Calculated properties

MS2 run on ZrSi (F4̄3m) finished: energy relative to the Cmcm structure = 1404 meV/atom